Calculated properties

[HSE06] Bi2Ba3S8 (No. 164): unit cell volume = 390.4 Å³, number of atoms in the cell = 13, volume per atom = 30.03 Å³
[PBE] CdPbSSe (No. 25): conventional cell volume (Z = 1) = 109.9 Å³
[optB88-vdW] Mg3IrNi2In3 (P-62m): volume of the unit cell = 157.5 Å³, number of formula units Z = 1
[HSE06] ZnKNaS2 (No. 156): cell volume = 122.7 Å³, number of formula units Z = 1, volume per atom = 24.54 Å³
[r2SCAN] Ti7Si3 (Cmme): cell volume V (Z = 4) = 623.6 Å³
[r2SCAN] Al4Ni3Pt (No. 123): conventional cell volume (Z = 1) = 99.12 Å³
[r2SCAN+D3(BJ)] C7H9NO2S (No. 1): cell volume (Z = 2) = 377.1 Å³
[PBEsol] SiS2 (Pnnm): conventional cell volume (Z = 2) = 99.61 Å³
[r2SCAN] Tb3GeSe2 (No. 71): unit cell volume (12 atoms) = 296.6 Å³, volume per atom = 24.72 Å³
[PBEsol] B2 MnV: conventional cell volume = 22.83 Å³, number of formula units Z = 1
[HSE06] B2CS (No. 122): cell volume (Z = 4) = 139.4 Å³
[r2SCAN+U] Cu2MgP2O8 (No. 2): cell volume = 139.8 Å³, number of formula units Z = 1